Computed values

Calculations on Ta3Bi7O18 (P1) with r²SCAN yield a main Raman peak position of 97 1/cm, an area percentage of the strongest Raman peak of 3, a scattering efficiency per unit path length and solid angle of the strongest Raman peak of 120 ×10⁻⁹ per cm per sr, a combined scattering efficiency of all Raman-active modes of 3300 ×10⁻⁹ per cm per sr and an average high-frequency dielectric constant ε∞ of 5.67.